Rb2CaSn2S4 (C2/m) | r2SCAN+rVV10 | quadrupole coupling size (Ca): 0.983 MHz | highest NQR line (Ca): 0.208 MHz | field gradient Vzz (Sn): -14.6 ×10²¹ V/m² | field gradient's asymmetry (Sn): 0.05
Ca2Co3Ir2B4 (Fmmm) | DFT-r2SCAN | quadrupole coupling size (B): 0.715 MHz | highest NQR line (B): 0.372 MHz
Cs3NaSb2 (C2/c) | r2SCAN+rVV10 | quadrupole coupling size (Sb): 576 MHz | highest NQR line (Sb): 172 MHz
RbCu2MnCl8 (P-1) | r2SCAN+U+rVV10 | quadrupole coupling size (Cu): 97.3 MHz | highest NQR line (Cu): 54.0 MHz | field gradient Vzz (Mn): -4.38 ×10²¹ V/m² | field gradient's asymmetry (Mn): 0.20 | quadrupole coupling size (Mn): 34.9 MHz | highest NQR line (Mn): 10.4 MHz
SrPd4Ga2 (P4_2/mnm) | DFT-r2SCAN | quadrupole coupling size (Pd): 78.5 MHz | highest NQR line (Pd): 22.9 MHz | field gradient Vzz (Ga): 7.67 ×10²¹ V/m² | field gradient's asymmetry (Ga): 0.10 | quadrupole coupling size (Ga): 31.7 MHz | highest NQR line (Ga): 15.9 MHz
NiCo2Se6 (C2/m) | r2SCAN+rVV10 | quadrupole coupling size (Co): 33.2 MHz | highest NQR line (Co): 7.11 MHz
Sc2V2Ge2C (I4/mmm) | DFT-r2SCAN | quadrupole coupling size (V): 13.8 MHz | highest NQR line (V): 2.94 MHz | field gradient Vzz (Ge): -2.77 ×10²¹ V/m² | field gradient's asymmetry (Ge): 0.01 | quadrupole coupling size (Ge): 13.1 MHz | highest NQR line (Ge): 2.19 MHz
V2CrGa (Ama2) | DFT-r2SCAN | quadrupole coupling size (Ga): 6.45 MHz | highest NQR line (Ga): 3.63 MHz